First-principles data

According to PBEsol, Mo₄SiC₂P (space group P-6m2, hexagonal) has a cell volume of 99.96 Å³, a number of formula units Z of 1 and a volume per atom of 12.49 Å³.
According to rVV10, Sn₅Ge₃O₈ (space group Cm, monoclinic) has a cell volume V of 553.9 Å³ and a number of formula units Z of 2.
At the PET-OMat-S (machine-learned potential) level, Ca₂LaAu₂ (space group P4/mbm, tetragonal) shows a unit cell volume (Z = 2) of 284.5 Å³.
According to r2SCAN+rVV10, CaRhP (space group I41md) has a volume of the conventional unit cell (Z = 4) of 226.4 Å³.